Simulation summary

## CaF2-type PtAl$_{2}$
PBE results
conventional cell volume (12 atoms): 210.0 Å³

## YTi$_{2}$S$_{4}$I (space group P4/mmm, No. 123)
PBEsol results
unit cell volume: 196.2 Å³
number of formula units Z: 1

## Sn2HfGeN4 (space group Cm)
r2SCAN results
conventional cell volume: 246.2 Å³
number of formula units Z: 2

## BeMnN2 (space group P63/mmc)
PBEsol results
volume of the unit cell (8 atoms): 56.21 Å³

## cubic SrTaO$_{3}$
PBEsol results
unit cell volume (5 atoms): 65.09 Å³

## Cr$_{2}$OsN$_{4}$ (space group Fd$\bar{3}$m, No. 227)
r2SCAN results
volume of the conventional unit cell (56 atoms): 575.7 Å³

## Ga$_{2}$AlP$_{3}$ (space group P3m1, No. 156)
PBEsol results
unit cell volume: 121.3 Å³
number of formula units Z: 1

## InSbS$_{4}$ (space group P2/m, No. 10)
LDA results
unit cell volume: 128.7 Å³
number of formula units Z: 1

## Rb$_{3}$BiO$_{3}$ (space group P2$_{1}$3, No. 198)
r2SCAN results
cell volume V (28 atoms): 677.9 Å³

## Cs$_{4}$AgHgO$_{4}$ (space group C2/m, No. 12)
r2SCAN results
unit cell volume (Z = 2): 557.6 Å³

## AgMgPS$_{4}$ (space group Pc, No. 7)
r2SCAN+rVV10 results
unit cell volume: 299.6 Å³
number of formula units Z: 2
volume per atom: 21.40 Å³

## Sn2P2Se6 (space group R-3)
HSE06 results
unit cell volume (hexagonal axes): 929.4 Å³
number of atoms in the cell: 30

## rock-salt TaC (space group Fm-3m)
revPBE results
volume of the conventional unit cell: 90.56 Å³
number of formula units Z: 4

## BaSrLa$_{4}$O$_{8}$ (space group Pmc2$_{1}$, No. 26)
r2SCAN results
unit-cell volume (28 atoms): 485.2 Å³
volume per atom: 17.33 Å³

## GaSb
LDA results
volume of the unit cell: 222.2 Å³
number of atoms in the cell: 8
volume per atom: 27.77 Å³

## FeSb$_{2}$O$_{6}$ (space group P$\bar{3}$1c, No. 163)
r2SCAN results
volume of the unit cell: 203.7 Å³
number of atoms in the cell: 18